| Formula | Symmetry | Method | Result |
|---|---|---|---|
| Hf2Co | C2/m | r2SCAN | formation energy relative to the convex hull 86 meV atom⁻¹; cohesive energy per atom 6.01 eV per atom; electronic density of states at the Fermi level N(EF) 0.72 per eV per atom; γ_band 5.13 mJ/(mol K²); mass per unit volume 12.78 g/cc; spin-orbit-corrected formation energy per atom -0.197 eV per atom |
| cubic La₁₂MgFe₆ | Im-3, No. 204 | r2SCAN | formation energy relative to the convex hull 155 meV atom⁻¹; cohesive energy per atom 3.91 eV per atom; electronic density of states at the Fermi level N(EF) 0.95 per eV per atom; γ_band 42.6 mJ/(mol K²); mass per unit volume 6.08 g/cc |
| rhombohedral Sr₄Zn₂In | R-3m, No. 166 | r2SCAN | formation energy relative to the convex hull 79 meV atom⁻¹; cohesive energy per atom 2.02 eV per atom; electronic density of states at the Fermi level N(EF) 0.78 per eV per atom; γ_band 12.88 mJ/(mol K²); mass per unit volume 4.05 g/cc |
| Nb3Mn2Zn | P4/mmm | r2SCAN | formation energy relative to the convex hull 117 meV atom⁻¹; cohesive energy per atom 4.50 eV per atom; electronic density of states at the Fermi level N(EF) 0.30 per eV per atom; γ_band 4.20 mJ/(mol K²); mass per unit volume 8.47 g/cc |